Ag3TaS4 in P-43m by r2SCAN+rVV10 -> total spin moment 0.00 μB per formula unit